Calculated properties

monoclinic MgGa<sub>5</sub> (Cm, monoclinic) by r2SCAN => electric field gradient (EFG) V<sub>zz</sub> at magnesium nuclei 0.34 ×10²¹ V/m², magnesium electric field gradient (EFG) asymmetry parameter 0.57, abs(C<sub>Q</sub>) for Mg 1.63 MHz, highest nuclear quadrupole resonance frequency of magnesium 0.463 MHz
cubic MgB<sub>12</sub> (magnesium dodecaboride) (Fm-3m, cubic) by r2SCAN => electric field gradient (EFG) V<sub>zz</sub> at magnesium nuclei 0.00 ×10²¹ V/m², electric field gradient (EFG) V<sub>zz</sub> at boron nuclei 1.51 ×10²¹ V/m², boron electric field gradient (EFG) asymmetry parameter 0.83, abs(C<sub>Q</sub>) for B 1.48 MHz, highest nuclear quadrupole resonance frequency of boron 0.821 MHz
RbNa2MnI6 (P1) by r2SCAN+U+rVV10 => electric field gradient (EFG) V<sub>zz</sub> at rubidium nuclei 1.19 ×10²¹ V/m², rubidium electric field gradient (EFG) asymmetry parameter 0.53, abs(C<sub>Q</sub>) for Rb 3.83 MHz, highest nuclear quadrupole resonance frequency of rubidium 2.00 MHz, electric field gradient (EFG) V<sub>zz</sub> at manganese nuclei -1.22 ×10²¹ V/m², manganese electric field gradient (EFG) asymmetry parameter 0.78
tetragonal ordered Sn<sub>0.5</sub>Si<sub>0.5</sub>Se<sub>2</sub> (P-42c, tetragonal) by r2SCAN+rVV10 => electric field gradient (EFG) V<sub>zz</sub> at tin nuclei 3.75 ×10²¹ V/m², tin electric field gradient (EFG) asymmetry parameter 0.00, electric field gradient (EFG) V<sub>zz</sub> at silicon nuclei 0.72 ×10²¹ V/m², silicon electric field gradient (EFG) asymmetry parameter 0.55, electric field gradient (EFG) V<sub>zz</sub> at selenium nuclei -37.2 ×10²¹ V/m², selenium electric field gradient (EFG) asymmetry parameter 0.55
orthorhombic TiCo<sub>6</sub>Ga<sub>5</sub> (Cmmm, orthorhombic) by r2SCAN => electric field gradient (EFG) V<sub>zz</sub> at titanium nuclei -0.36 ×10²¹ V/m², titanium electric field gradient (EFG) asymmetry parameter 0.00, abs(C<sub>Q</sub>) for Ti 2.14 MHz, highest nuclear quadrupole resonance frequency of titanium 0.458 MHz
NaTlCrO4 (P21/m) by r2SCAN => electric field gradient (EFG) V<sub>zz</sub> at chromium nuclei 0.60 ×10²¹ V/m², chromium electric field gradient (EFG) asymmetry parameter 0.28, abs(C<sub>Q</sub>) for Cr 2.19 MHz, highest nuclear quadrupole resonance frequency of chromium 1.11 MHz
tetragonal spinel Mn<sub>2</sub>FeO<sub>4</sub> by r2SCAN+U => electric field gradient (EFG) V<sub>zz</sub> at manganese nuclei -1.47 ×10²¹ V/m², manganese electric field gradient (EFG) asymmetry parameter 0.61, abs(C<sub>Q</sub>) for Mn 11.7 MHz, highest nuclear quadrupole resonance frequency of manganese 3.30 MHz, electric field gradient (EFG) V<sub>zz</sub> at iron nuclei 16.4 ×10²¹ V/m², iron electric field gradient (EFG) asymmetry parameter 0.00
triclinic KLi<sub>2</sub>MnBr<sub>6</sub> (P-1, triclinic) by r2SCAN+U+rVV10 => electric field gradient (EFG) V<sub>zz</sub> at potassium nuclei -1.50 ×10²¹ V/m², potassium electric field gradient (EFG) asymmetry parameter 0.34, abs(C<sub>Q</sub>) for K 2.19 MHz, highest nuclear quadrupole resonance frequency of potassium 1.12 MHz, electric field gradient (EFG) V<sub>zz</sub> at lithium nuclei 0.066 ×10²¹ V/m², lithium electric field gradient (EFG) asymmetry parameter 0.27
monoclinic CsRbMgBr<sub>4</sub> (P2<sub>1</sub>/m, monoclinic) by r2SCAN+rVV10 => electric field gradient (EFG) V<sub>zz</sub> at cesium nuclei 2.33 ×10²¹ V/m², cesium electric field gradient (EFG) asymmetry parameter 0.93, abs(C<sub>Q</sub>) for Cs 0.193 MHz, highest nuclear quadrupole resonance frequency of cesium 0.038 MHz, electric field gradient (EFG) V<sub>zz</sub> at rubidium nuclei -3.13 ×10²¹ V/m², rubidium electric field gradient (EFG) asymmetry parameter 0.54
tetragonal Y<sub>2</sub>RuGaC (P4/mmm, tetragonal) by r2SCAN => electric field gradient (EFG) V<sub>zz</sub> at gallium nuclei -4.67 ×10²¹ V/m², gallium electric field gradient (EFG) asymmetry parameter 0.00, abs(C<sub>Q</sub>) for Ga 19.3 MHz, highest nuclear quadrupole resonance frequency of gallium 9.65 MHz, electric field gradient (EFG) V<sub>zz</sub> at carbon nuclei -3.24 ×10²¹ V/m², carbon electric field gradient (EFG) asymmetry parameter 0.00
Sr5Bi2O2 (P4/mmm) by r2SCAN+rVV10 => electric field gradient (EFG) V<sub>zz</sub> at oxygen nuclei -1.60 ×10²¹ V/m², oxygen electric field gradient (EFG) asymmetry parameter 0.00, abs(C<sub>Q</sub>) for O 0.990 MHz, highest nuclear quadrupole resonance frequency of oxygen 0.297 MHz
orthorhombic MnNi<sub>4</sub>Ir (Cmmm, orthorhombic) by r2SCAN => electric field gradient (EFG) V<sub>zz</sub> at manganese nuclei 1.19 ×10²¹ V/m², abs(C<sub>Q</sub>) for Mn 9.48 MHz, highest nuclear quadrupole resonance frequency of manganese 2.83 MHz
trigonal RbAgFe<sub>2</sub>Br<sub>8</sub> (P-3, trigonal) by r2SCAN+U+rVV10 => electric field gradient (EFG) V<sub>zz</sub> at iron nuclei 0.52 ×10²¹ V/m², iron electric field gradient (EFG) asymmetry parameter 0.12
MoCrMn4 (F-43m) by r2SCAN => electric field gradient (EFG) V<sub>zz</sub> at molybdenum nuclei 0.77 ×10²¹ V/m², molybdenum electric field gradient (EFG) asymmetry parameter 0.21, abs(C<sub>Q</sub>) for Mo 0.409 MHz, highest nuclear quadrupole resonance frequency of molybdenum 0.122 MHz, electric field gradient (EFG) V<sub>zz</sub> at chromium nuclei 0.75 ×10²¹ V/m², chromium electric field gradient (EFG) asymmetry parameter 0.35
tetragonal K<sub>2</sub>ReCl<sub>4</sub>F<sub>2</sub> (I4/mmm, tetragonal) by r2SCAN+rVV10 => electric field gradient (EFG) V<sub>zz</sub> at potassium nuclei -0.34 ×10²¹ V/m², potassium electric field gradient (EFG) asymmetry parameter 0.00, abs(C<sub>Q</sub>) for K 0.489 MHz, highest nuclear quadrupole resonance frequency of potassium 0.244 MHz, electric field gradient (EFG) V<sub>zz</sub> at rhenium nuclei -21.1 ×10²¹ V/m², rhenium electric field gradient (EFG) asymmetry parameter 0.00
cubic YRhGa<sub>3</sub> (Pm-3m, cubic) by r2SCAN => electric field gradient (EFG) V<sub>zz</sub> at yttrium nuclei 7.55 ×10²¹ V/m², yttrium electric field gradient (EFG) asymmetry parameter 0.00, electric field gradient (EFG) V<sub>zz</sub> at rhodium nuclei 6.20 ×10²¹ V/m², rhodium electric field gradient (EFG) asymmetry parameter 0.00
triclinic Er<sub>2</sub>Zn(SO<sub>4</sub>)<sub>2</sub>(TeO<sub>3</sub>)<sub>2</sub> (P-1, triclinic) by r2SCAN => electric field gradient (EFG) V<sub>zz</sub> at sulfur nuclei 1.63 ×10²¹ V/m², sulfur electric field gradient (EFG) asymmetry parameter 0.71, abs(C<sub>Q</sub>) for S 2.73 MHz, highest nuclear quadrupole resonance frequency of sulfur 1.48 MHz
tetragonal BaSr<sub>2</sub>Fe<sub>2</sub>O<sub>6</sub> (I4/mmm, tetragonal) by r2SCAN+U => electric field gradient (EFG) V<sub>zz</sub> at barium nuclei -22.8 ×10²¹ V/m², barium electric field gradient (EFG) asymmetry parameter 0.00, abs(C<sub>Q</sub>) for Ba 130 MHz, highest nuclear quadrupole resonance frequency of barium 65.0 MHz, electric field gradient (EFG) V<sub>zz</sub> at strontium nuclei -6.14 ×10²¹ V/m², strontium electric field gradient (EFG) asymmetry parameter 0.00
monoclinic La<sub>2</sub>OS<sub>2</sub> (P2<sub>1</sub>/c, monoclinic) by r2SCAN => electric field gradient (EFG) V<sub>zz</sub> at oxygen nuclei -0.72 ×10²¹ V/m², oxygen electric field gradient (EFG) asymmetry parameter 0.33, abs(C<sub>Q</sub>) for O 0.448 MHz, highest nuclear quadrupole resonance frequency of oxygen 0.132 MHz
rhombohedral CaIr<sub>12</sub>B<sub>6</sub> (R-3m, rhombohedral) by r2SCAN => electric field gradient (EFG) V<sub>zz</sub> at calcium nuclei -2.31 ×10²¹ V/m², calcium electric field gradient (EFG) asymmetry parameter 0.00, abs(C<sub>Q</sub>) for Ca 2.28 MHz, highest nuclear quadrupole resonance frequency of calcium 0.488 MHz, electric field gradient (EFG) V<sub>zz</sub> at boron nuclei -0.59 ×10²¹ V/m², boron electric field gradient (EFG) asymmetry parameter 0.85
Tl2CuBrCl3 (Cmmm) by r2SCAN+U+rVV10 => electric field gradient (EFG) V<sub>zz</sub> at thallium nuclei 8.91 ×10²¹ V/m², thallium electric field gradient (EFG) asymmetry parameter 0.20, electric field gradient (EFG) V<sub>zz</sub> at copper nuclei -13.7 ×10²¹ V/m², copper electric field gradient (EFG) asymmetry parameter 0.81, abs(C<sub>Q</sub>) for Cu 73.0 MHz, highest nuclear quadrupole resonance frequency of copper 40.3 MHz
triclinic C<sub>7</sub>H<sub>5</sub>NO<sub>5</sub>Sr (P-1, triclinic) by r2SCAN+rVV10 => electric field gradient (EFG) V<sub>zz</sub> at strontium nuclei -5.62 ×10²¹ V/m², strontium electric field gradient (EFG) asymmetry parameter 0.68, abs(C<sub>Q</sub>) for Sr 41.4 MHz, highest nuclear quadrupole resonance frequency of strontium 6.64 MHz, electric field gradient (EFG) V<sub>zz</sub> at nitrogen nuclei -9.04 ×10²¹ V/m², nitrogen electric field gradient (EFG) asymmetry parameter 0.28
tetragonal Ca<sub>2</sub>AgAl (P4/mmm, tetragonal) by r2SCAN => electric field gradient (EFG) V<sub>zz</sub> at calcium nuclei -0.63 ×10²¹ V/m², calcium electric field gradient (EFG) asymmetry parameter 0.82, abs(C<sub>Q</sub>) for Ca 0.617 MHz, highest nuclear quadrupole resonance frequency of calcium 0.123 MHz, electric field gradient (EFG) V<sub>zz</sub> at silver nuclei 2.96 ×10²¹ V/m², silver electric field gradient (EFG) asymmetry parameter 0.00
cubic Cr<sub>4</sub>RhIr (F-43m, cubic) by r2SCAN => electric field gradient (EFG) V<sub>zz</sub> at chromium nuclei -6.14 ×10²¹ V/m², chromium electric field gradient (EFG) asymmetry parameter 0.00, abs(C<sub>Q</sub>) for Cr 22.3 MHz, highest nuclear quadrupole resonance frequency of chromium 11.1 MHz, electric field gradient (EFG) V<sub>zz</sub> at rhodium nuclei 0.00 ×10²¹ V/m², electric field gradient (EFG) V<sub>zz</sub> at iridium nuclei 0.00 ×10²¹ V/m²